Calculated properties

Q: What does r2SCAN meta-GGA give for AgCuAl2S4 (space group I-42m)?
A: The total magnetic moment is 0.00 μB/formula unit.

Q: What does r²SCAN+rVV10 give for Rb3TaO4 (space group Pmn21)?
A: The net moment per formula unit is 0.00 μB.

Q: What does r²SCAN+rVV10 give for CaAu (space group Cmcm)?
A: The net moment is 0.00 μB/formula unit.

Task: estimate the PBE0 result for C14 Laves phase TiCr2.
Answer: magnetic moment 0.22 μB per formula unit

Task: estimate the r2SCAN meta-GGA result for Na4HgAs2 (space group R-3m).
Answer: total spin moment 0.00 μB/formula unit

Q: What does HSE06 hybrid DFT give for SrLaFeSnO6 (space group Pc) (remark: not the ground state)?
A: The total spin moment is 5.0 μB per formula unit.

Task: estimate the r2SCAN meta-GGA result for Bi2RuTiO6 (space group P4/mmm) (remark: another spin order may be lower).
Answer: magnetic moment per formula unit 0.54 μB

Task: estimate the DFT (PBEsol) result for LiCuZn (space group Imma).
Answer: net magnetic moment 0.00 μB/formula unit

Task: estimate the r²SCAN+rVV10 result for BiSnGeO5 (space group I41).
Answer: net moment 0.00 μB/formula unit

Q: What does r²SCAN+U+rVV10 give for NiCrCl6 (space group P-31m)?
A: The net moment per formula unit is 4.0 μB.

Task: estimate the r2SCAN meta-GGA result for Mn3Fe2O2F8 (space group P-421m).
Answer: net moment per formula unit 0.00 μB

Q: What does r2SCAN meta-GGA give for Zr4NbNi4P4 (space group I4/m)?
A: The total magnetic moment per formula unit is 0.00 Bohr magnetons.